DFT results

| Formula | Symmetry | Case | Functional | Remark | Calculated band gap [eV] | lab value |
|---|---|---|---|---|---|---|
| cubic perovskite caesium magnesium fluoride | - | started as P4/mbm | DSH | - | 12.13 | - |
| LaIn2Al | P4/mmm | - | DFT (r2SCAN) | - | 0.00 | - |
| orthorhombic Ga3Al3Rh4Ir2 | Pmmm, no. 47 | +0.8% uniaxial strain along [100] | HSE12 | - | 0.00 | - |
| tetragonal potassium monouranate | I4/mmm, no. 139 | - | G0W0 with spin-orbit coupling | - | 4.42 | - |
| rhombohedral VAg6F12 | R-3, no. 148 | - | hybrid DFT (HSE06) | HSE06 closes the semilocal gap, though in our runs on magnetic salts it nearly always widened so narrow a gap, so its electrons may have settled in another state | 0.00 | - |
| tetragonal MnGe4S5 | I4, no. 79 | spins ferromagnetic | hybrid DFT (HSE06) | - | 0.65 | - |
| monoclinic InB3P3As | Cm, no. 8 | +1% biaxial strain in the (001) plane | GFN1-xTB (tight binding) | - | 0.00 | - |
| tetragonal Bi2Ba4S | I4/mmm, no. 139 | at 4.5 GPa | DFT (r2SCAN) | - | 0.70 | - |
| AgMg2GaTe4 | I-42m | - | evGW0 | - | 2.66 | - |
| monoclinic MnRb4Br7 | C2/m, no. 12 | - | hybrid DFT (HSE06) | - | 1.31 | - |
| orthorhombic Ag4PdRh | Pmmm, no. 47 | - | optB86b-vdW | - | 0.00 | - |
| triclinic Ag2BeGeTe3Se | P1, no. 1 | -1.5% biaxial strain in the (001) plane | hybrid DFT (HSE06) | - | 1.23 | - |
| orthorhombic In3Mg2Ca3(010) surface | Immm, no. 71 | 7.4 Å film | hybrid DFT (HSE06) | - | 0.00 | - |
| monoclinic Sb4SeTe5 | P2/m, no. 10 | - | HSE06+D3 | - | 0.34 | - |
| orthorhombic Zr2CO | Pmma, no. 51 | - | HISS+SOC | - | 0.00 | - |
| monoclinic YLiI4 | C2/m, no. 12 | - | rVV10 | - | 1.92 | - |
| orthorhombic TiInCuS4 | Imma, no. 74 | - | DFT (r2SCAN) | - | 0.00 | - |
| chalcopyrite silver selenogallate | - | - | HISS | - | 1.93 | band gap 1.8 eV (chalcopyrite, 298 K, direct) |
| monoclinic Mo5Nb2 | C2/m, no. 12 | +1.5% biaxial strain in the (001) plane | hybrid DFT (HSE06) | - | 0.00 | - |
| cubic InZnPdIr | F-43m, no. 216 | - | DFT (r2SCAN) | - | 0.00 | - |
| orthorhombic CeCs2Br5 | Pnma, no. 62 | - | r²SCAN+U | - | 2.02 | - |
| zinc-blende CdTe | F-43m | -1.6% uniaxial strain along [110] | DD-RSH-CAM+SOC | - | 1.48 | unstrained CdTe (F-43m): band gap 1.44 eV (298 K) |
| monoclinic TaCs2I4Cl2 | C2/m, no. 12 | - | r²SCAN+rVV10 | - | 0.74 | - |
| tetragonal AlZn3Ag4La2 | P-4m2, no. 115 | - | DFT (r2SCAN) | - | 0.00 | - |
| Rb2SrCdP2 | Pmc21 | - | hybrid DFT (HSE06) | - | 1.26 | - |
| tetragonal AlSc3As4S16 | I-4, no. 82 | - | MVS | - | 1.88 | - |
| ruthenocene (C10H10Ru) | - | +1.5% shear strain between [100] and [001] | optB88-vdW | - | 3.46 | - |
| tetragonal Al6RuIrTi | P4mm, no. 99 | - | HISS | - | 0.00 | - |
| tetragonal In5RuLa | P4/mmm, no. 123 | - | HISS+SOC | - | 0.00 | - |
| monoclinic Ca2Sr6Ba | C2/m, no. 12 | - | DFT (r2SCAN) | - | 0.00 | - |
| rhombohedral Sn2Ca3As2Se2 | R-3m, no. 166 | - | hybrid DFT (HSE06) | - | 0.70 | - |
| monoclinic PaAc3Sr2N6 | C2/m, no. 12 | - | hybrid DFT (HSE06) | - | 1.47 | - |